Simulation summary

## AsO2 [P-1]
r²SCAN+rVV10 results
second-order elastic constant C<sub>24</sub>: -3.1 GPa
second-order elastic constant C<sub>25</sub>: -8.8 GPa
second-order elastic constant C<sub>26</sub>: 12.3 GPa
second-order elastic constant C<sub>34</sub>: -35.7 GPa
second-order elastic constant C<sub>35</sub>: 7.0 GPa
second-order elastic constant C<sub>36</sub>: -4.9 GPa

## Fe<sub>2</sub>O(PO<sub>4</sub>) [Pnma, No. 62]
r²SCAN+U results
m<sub>e</sub>*[010]: 17 m_e

## Hf2RuAl3 [P63/mmc]
r²SCAN results
d(log moment)/d(log volume): 2.01
incompressibility K: 155 GPa

## YAgAuSi2 [I-4m2]
r²SCAN results
V<sub>zz</sub>(Y): 1.20 ×10²¹ V/m²
EFG asymmetry parameter η at the Y site: 0.00
V<sub>zz</sub>(Ag): -3.24 ×10²¹ V/m²
EFG asymmetry parameter η at the Ag site: 0.00